Calculated properties

Task: estimate the r2SCAN+U result for hexagonal ScMn₂Ba₃O₉ [P6₃/mmc].
Answer: heat of formation -2.78 eV per atom

Q: What does r2SCAN meta-GGA give for tetragonal Ir₃MnLa₂As₄ [P4̄m2]?
A: The D(EF) is 0.39 per eV per atom.

Q: What does r2SCAN+U+rVV10 give for monoclinic MnBaKCl₅ [C2/c]?
A: The ⟨V_Bader⟩(K) is 22.9 Å³, the ⟨V_Bader⟩(Ba) is 27.8 Å³, the ⟨V_Bader⟩(Mn) is 14.3 Å³ and the ⟨V_Bader⟩(Cl) is 38.2 Å³.

Q: What does r2SCAN meta-GGA give for orthorhombic TaZr₂Mg [Pmmm]?
A: The Vzz(Mg) is 0.46 ×10²¹ V/m², the η of the EFG at Mg is 0.77, the Mg quadrupolar coupling constant CQ (absolute value) is 2.19 MHz, the highest Mg NQR frequency is 0.602 MHz, the Vzz(Zr) is 2.47 ×10²¹ V/m² and the η of the EFG at Zr is 0.44.

Q: What does r2SCAN meta-GGA give for cubic WV₂Ti [Fm3̄m]?
A: The maximum magnetic moment on an individual atom is 1.05 Bohr magnetons, the volume magnetization μ0M is 0.54 T, the absolute DOS spin polarization at EF is 42 % and the energy advantage of parallel spin alignment over the best alternative arrangement is 23 meV per magnetic atom.

Q: What does r2SCAN meta-GGA give for TiVGeN [P-3m1]?
A: The colour parameter L* is 79, the CIELAB a* is 0.00, the CIELAB b* is 6 and the CIELAB chroma is 6.

Q: What does r2SCAN meta-GGA give for monoclinic PaCs₂F₇ [C2/c]?
A: The average on-site force constant of Cs is 37 N/m, the average on-site force constant of Pa is 491 N/m and the average on-site force constant of F is 92 N/m.

Task: estimate the r2SCAN meta-GGA result for Ta3Ni2Pt3 [Immm].
Answer: bare intraband plasma frequency ħω_p 4.41 eV, lowest bare plasma energy over all polarisations 3.34 eV, energy of the lowest-lying plasmon 14.78 eV, solar absorptance αs (opaque) 40 %, visible light transmittance of a 10 nm film 16 % and hyperbolic window width 0.00 eV

Task: estimate the r2SCAN+rVV10 result for orthorhombic PdFe₂S₄ [Pmn2₁].
Answer: net magnetic moment μ 0.00 μB per atom

Q: What does r2SCAN+rVV10 and r2SCAN give for CsHoSiS4 [P212121]?
A: The stiffness matrix element C44 is 12.0 GPa, the stiffness matrix element C55 is 7.0 GPa and the stiffness matrix element C66 is 17.5 GPa.

Q: What does r2SCAN meta-GGA give for cubic NiTa₇ [Im3̄m] (+2.25% biaxial strain in the (110) plane, other dimensions held)?
A: The theoretical energy band gap is 0.00 eV.

Task: estimate the HSE06 hybrid DFT result for orthorhombic V₃BiO₉ [C222₁].
Answer: theoretical Eg^dir 4.06 eV and theoretical band gap with SOC 3.81 eV

Q: What does r2SCAN meta-GGA give for hexagonal Ga₃Ge [P6₃/mmc]?
A: The real part of the dielectric function at 633 nm is -62 and the absorptive part ε2 of the complex permittivity for 633 nm light is 18.

Q: What does r2SCAN meta-GGA give for the 119Sn Mössbauer spectrum of monoclinic Sn₂IrCoTa₂ [Pm]?
A: The mean IS (vs. CaSnO₃ or SnO₂) is 1.34 mm/s.

Task: estimate the HSE06 hybrid DFT result for Cd substituting for In (next to 3 Cu, 3 In and 8 Ni) in Ni5Cu3In4 [P3m1] (1 in 12).
Answer: N(E) within ~0.4 eV of EF 0.359 states/eV per atom

Task: estimate the r2SCAN meta-GGA result for cubic BiNaTe₂ [Fd3̄m].
Answer: heat of formation -0.65 eV per atom